r²SCAN gives Ta5Mn (C2/m) a density of states at the Fermi level with spin-orbit coupling of 0.93 per eV per atom and an atomization energy per atom with SOC of 6.79 eV per atom.
r²SCAN+rVV10 predicts that Y3Bi2Se (P-3m1) has a density of states at the Fermi level with spin-orbit coupling of 0.30 per eV per atom.
r²SCAN predicts that BaPt3GeSi (Cmcm) has a density of states at the Fermi level with spin-orbit coupling of 0.38 per eV per atom.
r²SCAN predicts that Sr2PdPt3Ge4 (P-4m2) has a density of states at the Fermi level with spin-orbit coupling of 0.42 per eV per atom.
r²SCAN gives La2FePt3Ge4 (P-4m2) a density of states at the Fermi level with spin-orbit coupling of 0.44 per eV per atom.
r²SCAN gives Ba2Ir2InSn3 (Cm) a density of states at the Fermi level with spin-orbit coupling of 0.51 per eV per atom.
r²SCAN+rVV10 gives La4Ni3Bi8 (P-4m2) a density of states at the Fermi level with spin-orbit coupling of 0.61 per eV per atom.
r²SCAN gives Sc4Co2NiIr (R-3m) a density of states at the Fermi level with spin-orbit coupling of 0.35 per eV per atom and an atomization energy per atom with SOC of 5.10 eV per atom.
r²SCAN gives La3IrPt2Zn3 (P-62m) a density of states at the Fermi level with spin-orbit coupling of 0.60 per eV per atom and an atomization energy per atom with SOC of 4.47 eV per atom.
r²SCAN predicts that HfRh6In5 (Cmmm) has a density of states at the Fermi level with spin-orbit coupling of 0.30 per eV per atom.
r²SCAN gives Sr3PtSn2 (Pnma) a density of states at the Fermi level with spin-orbit coupling of 0.74 per eV per atom.
r²SCAN+rVV10 gives Bi2InTe4 (R-3m) a density of states at the Fermi level with spin-orbit coupling of 0.60 per eV per atom.
r²SCAN gives MgHfIr4Zn2 (P4/mmm) a density of states at the Fermi level with spin-orbit coupling of 0.33 per eV per atom and an atomization energy per atom with SOC of 5.06 eV per atom.
r²SCAN gives HfFe4Pd (F-43m) a density of states at the Fermi level with spin-orbit coupling of 0.85 per eV per atom.
r²SCAN+rVV10 gives NiBi4 (P4/nbm) a density of states at the Fermi level with spin-orbit coupling of 0.51 per eV per atom.
r²SCAN predicts that Au3InAl (P2_1/m) has a density of states at the Fermi level with spin-orbit coupling of 0.26 per eV per atom.
r²SCAN+rVV10 gives Cs5PtSb2 (R-3m) a density of states at the Fermi level with spin-orbit coupling of 0.27 per eV per atom.
r²SCAN gives Ta5Ru6Ga (Immm) a density of states at the Fermi level with spin-orbit coupling of 0.76 per eV per atom.
r²SCAN predicts that ZrAuZnGa (Pmmm) has a density of states at the Fermi level with spin-orbit coupling of 0.43 per eV per atom.
r²SCAN gives Na2AuSn3 (P6_3/mmc) a density of states at the Fermi level with spin-orbit coupling of 0.16 per eV per atom.
r²SCAN+U predicts that SrAcCoO4 (Ama2) has a density of states at the Fermi level with spin-orbit coupling of 0.11 per eV per atom.
r²SCAN predicts that NaPb2OsO6 (P2_1/c) has a density of states at the Fermi level with spin-orbit coupling of 0.31 per eV per atom.
r²SCAN gives Hf2Zr4C3S3 (C2/c) a density of states at the Fermi level with spin-orbit coupling of 0.16 per eV per atom and an atomization energy per atom with SOC of 7.03 eV per atom.
r²SCAN predicts that TiTaN2 (P4/mmm) has a density of states at the Fermi level with spin-orbit coupling of 0.42 per eV per atom and an atomization energy per atom with SOC of 6.93 eV per atom.
r²SCAN predicts that MAX-phase Hf2AlC has a density of states at the Fermi level with spin-orbit coupling of 0.27 per eV per atom and an atomization energy per atom with SOC of 6.59 eV per atom.
r²SCAN predicts that HfCr6Ge6 (Amm2) has a density of states at the Fermi level with spin-orbit coupling of 0.49 per eV per atom.
r²SCAN gives Ta4InSnC2 (P-6m2) a density of states at the Fermi level with spin-orbit coupling of 0.40 per eV per atom.
r²SCAN gives MnPd6Sb2 (C2/m) a density of states at the Fermi level with spin-orbit coupling of 0.41 per eV per atom.
r²SCAN gives Au6ZnSb (P4/mmm) a density of states at the Fermi level with spin-orbit coupling of 0.34 per eV per atom.
r²SCAN gives AuRhSnSe3 (Cmcm) a density of states at the Fermi level with spin-orbit coupling of 0.37 per eV per atom.
r²SCAN predicts that SrPd4Sn2 (P4_2/mnm) has a density of states at the Fermi level with spin-orbit coupling of 0.57 per eV per atom.
r²SCAN gives Co3Ir (Pmm2) a density of states at the Fermi level with spin-orbit coupling of 0.87 per eV per atom and an atomization energy per atom with SOC of 5.04 eV per atom.